1. VFeSb in No. 216, (111) facet: r2SCAN surface energy 1.58 J/m²
2. Cs3Au2I in Immm: r2SCAN lowest optical phonon at the zone centre (negative if imaginary) 24.92 cm⁻¹
3. NaLiNpSe3 in No. 11: r²SCAN+rVV10 hole mass (along b) 2.3 m_e, hole mass (at 10° from [101]) 7.6 m_e, hole mass (at 25° from a) 25 m_e
4. Rb3Ca2Cl7 in No. 139: r²SCAN+rVV10 nearest neighbours (Ca–Cl) 2.66 Å, nearest neighbours (Rb–Cl) 3.19 Å